| Crystal | Space group | System | Functional | Remark | Result |
|---|---|---|---|---|---|
| Sc2STe2 | R-3m | - | LDA (VWN) | - | density of states within about 0.2 eV of the Fermi energy 0.134 states/eV per atom |
| RbNaAgBi | P2₁/m | - | r2SCAN+rVV10 shifted to the HSE06 gap | - | n_∞ 3.11; high-frequency dielectric constant 9.64; 589 nm refractive index 4.28; double refraction at long wavelengths 0.642; birefringence value (Δn) at λ = 589 nm 1.627; direct absorption edge (α = 1 μm⁻¹) 1.39 eV |
| Tl₂MnSnSe₄ | I4̄2m | - | r2SCAN+rVV10 shifted to the HSE06 gap | - | n_∞ 2.98; high-frequency dielectric constant 8.86; 589 nm refractive index 3.63; double refraction at long wavelengths 0.183; birefringence value (Δn) at λ = 589 nm 0.365; direct absorption edge (α = 1 μm⁻¹) 1.85 eV |
| RuHCl₅ | C2/c | - | r2SCAN+rVV10 | - | energy above the convex hull 30 meV/atom; cohesion energy 2.94 eV per atom; volumetric mass density 3.16 g/cm^3 |
| LaRuRhAs₂ | I4̄m2 | - | r2SCAN | - | stiffness coefficient c11 226 GPa; stiffness coefficient c12 97.2 GPa; stiffness coefficient c13 79.6 GPa; stiffness coefficient c33 114 GPa; stiffness coefficient c44 21.6 GPa; stiffness coefficient c66 99.7 GPa |
| RbNb₄O₆ | P4/mmm | - | r2SCAN | - | net magnetic moment μ 0.00 Bohr magnetons per atom |
| Mo₂Sb₂O₁₁ | R3̄m | CB electrons | r2SCAN with spin–orbit coupling | - | (S²σ/τ)_max at T = 300 K subject to abs(S) ≥ 100 μV/K 6.2 ×10¹⁰ W/(m K² s) |
| MoCr₂Rh₅ | I4/mmm | - | r2SCAN | metallic, and in good metals electrons carry most of the heat | bulk modulus divided by modulus of rigidity 1.87; longitudinal wave speed c_L 6.12 km/s; sound velocity v_T (shear mode) 3.42 km/s; average speed of sound 3.81 km/s; Debye temperature T_D 473 K; lower limit of lattice thermal conductivity 1.3 W/(m·K) |
| IrSbSe | Pca2₁ | - | r2SCAN | - | stiffness coefficient c11 293 GPa; stiffness coefficient c12 66.4 GPa; stiffness coefficient c13 67.0 GPa; stiffness coefficient c22 297 GPa; stiffness coefficient c23 66.4 GPa; stiffness coefficient c33 293 GPa |
| Tm5Tl3 | P63/mcm | - | r2SCAN | - | ΔE_f -0.43 eV per atom |
| Cu₃Au (111) deposited on Si₃N₄ (0001) (β-silicon nitride type) | - | - | r2SCAN+rVV10 | this method failed its lab check | W_sep 1.00 J m⁻²; effective work of adhesion min(W_sep, 2γ_metal) 1.00 J m⁻²; equilibrium contact angle 113 degrees |
| B-tantalum pentoxide | C2/c | arsenic substituting for tantalum, at the chemical potential limit most favorable to the defect | r2SCAN with HSE06 band edges | - | E_f(q = 0, E_F = E_VBM) 1.69 eV; E_f(q = -1, E_F = E_VBM) 5.15 eV; E_f(q = -2, E_F = E_VBM) 7.76 eV |
| CaIn2P2 | P63/mmc | Se on P's site, in the growth that favours it most | r2SCAN with HSE06 band edges | - | E_f(q = +1, E_F = E_VBM) 0.74 eV |
| Y₂OsPt₃Si₄ | P4̄m2 | biaxially strained by +2.4% in the (001) plane | r2SCAN-L | - | calculated band-gap energy 0.00 eV |
| CaFe2O4-type magnesium aluminate | - | - | r2SCAN | - | net magnetic moment μ 0.00 Bohr magnetons per atom |
| raspite (lead tungstate) | P2₁/c | - | DD-RSH-CAM with spin-orbit coupling | - | offset of the lowest direct gap above the band gap calculated with DD-RSH-CAM 0.03 eV |